Calculated properties

## triclinic Bi3O2(PO4)2 [No. 2]
r2SCAN results
energy above hull: 55 meV/atom
cohesive energy: 4.64 eV/atom
density: 7.17 g/cm³
formation energy with spin-orbit coupling: -1.733 eV/atom

## monoclinic Co(BF4)2 [No. 15]
r2SCAN+U+rVV10 results
electron density of states mass: 31 m_e
effective density of conduction states at 300 K: 4.3e+21 per cm³
distance to the next conduction band of its spin: 0.00 eV
distance to the conduction bottom of the other spin: 2.16 eV
hole mass: 41 m_e
hole density of states mass: 19 m_e